{"formula": "Fe2GeO5", "sg": "Pmc21", "case": "transition: Néel", "xc": "HSE06 fit to orders, Monte Carlo", "Néel temperature by the fit to orders in HSE06 [K]": 181}